DFT results

DFT (r2SCAN) gives tetragonal spinel LiZnNbO₄ in No. 95 (absolute temperature 300 K) a phonon thermal conductivity in the a direction inside one 100 nm grain of 3.0 W/mK, a single-grain lattice thermal conductivity κ_l (b axis, 100 nm grain) of 3.0 W/mK and an intragranular κ_lat along the c axis (grain size 100 nm) of 3.2 W/mK.
r2SCAN+rVV10 gives Sr2ZnSbN in P21/m (at 600 K) a phonon thermal conductivity in the a direction inside one 100 nm grain of 1.2 W/mK, a single-grain lattice thermal conductivity κ_l (b axis, 100 nm grain) of 1.8 W/mK and an intragranular κ_lat along the c axis (grain size 100 nm) of 0.83 W/mK.
r2SCAN+U predicts that inverse trirutile Cr₂TeO₆ (absolute temperature 600 K) has a phonon thermal conductivity in the a direction inside one 100 nm grain of 11 W/mK, a single-grain lattice thermal conductivity κ_l (b axis, 100 nm grain) of 11 W/mK and an intragranular κ_lat along the c axis (grain size 100 nm) of 13 W/mK.
r2SCAN+rVV10 gives ZrSeS in No. 156 (absolute temperature 300 K) a phonon thermal conductivity in the a direction inside one 100 nm grain of 7.2 W/mK, a single-grain lattice thermal conductivity κ_l (b axis, 100 nm grain) of 7.2 W/mK and an intragranular κ_lat along the c axis (grain size 100 nm) of 1.2 W/mK.
DFT (r2SCAN) predicts that SrMg2Al2N4 in Cm (at 600 K) has a phonon thermal conductivity in the a direction inside one 100 nm grain of 3.8 W/mK, a single-grain lattice thermal conductivity κ_l (b axis, 100 nm grain) of 7.1 W/mK and an intragranular κ_lat along the c axis (grain size 100 nm) of 3.7 W/mK.
DFT (r2SCAN) gives MgBe₂Se₃ in No. 9 (absolute temperature 300 K) a phonon thermal conductivity in the a direction inside one 100 nm grain of 9.0 W/mK, a single-grain lattice thermal conductivity κ_l (b axis, 100 nm grain) of 8.3 W/mK and an intragranular κ_lat along the c axis (grain size 100 nm) of 9.0 W/mK.
DFT (r2SCAN) gives hexagonal Ga₂S₃ (absolute temperature 300 K) a phonon thermal conductivity in the a direction inside one 100 nm grain of 3.0 W/mK, a single-grain lattice thermal conductivity κ_l (b axis, 100 nm grain) of 3.0 W/mK and an intragranular κ_lat along the c axis (grain size 100 nm) of 2.9 W/mK.
DFT (r2SCAN) gives Na₂CuF₄ in No. 14 (absolute temperature 300 K) a phonon thermal conductivity in the a direction inside one 100 nm grain of 2.2 W/mK, a single-grain lattice thermal conductivity κ_l (b axis, 100 nm grain) of 1.9 W/mK and an intragranular κ_lat along the c axis (grain size 100 nm) of 1.9 W/mK.
DFT (r2SCAN) predicts that Sm₂US₅ in No. 62 (absolute temperature 300 K) has a phonon thermal conductivity in the a direction inside one 100 nm grain of 1.4 W/mK, a single-grain lattice thermal conductivity κ_l (b axis, 100 nm grain) of 1.7 W/mK and an intragranular κ_lat along the c axis (grain size 100 nm) of 1.6 W/mK.
DFT (r2SCAN) predicts that AgTaS₃ in No. 63 (absolute temperature 300 K) has a phonon thermal conductivity in the a direction inside one 100 nm grain of 4.8 W/mK, a single-grain lattice thermal conductivity κ_l (b axis, 100 nm grain) of 0.76 W/mK and an intragranular κ_lat along the c axis (grain size 100 nm) of 5.1 W/mK.
r2SCAN+rVV10 predicts that Bi₂Te₂S in No. 160 (absolute temperature 300 K) has a phonon thermal conductivity in the a direction inside one 100 nm grain of 1.2 W/mK, a single-grain lattice thermal conductivity κ_l (b axis, 100 nm grain) of 1.2 W/mK and an intragranular κ_lat along the c axis (grain size 100 nm) of 0.28 W/mK.
r2SCAN+rVV10 gives MgZnSe2 in Pmc21 (at 300 K) a phonon thermal conductivity in the a direction inside one 100 nm grain of 7.2 W/mK, a single-grain lattice thermal conductivity κ_l (b axis, 100 nm grain) of 5.2 W/mK and an intragranular κ_lat along the c axis (grain size 100 nm) of 5.6 W/mK.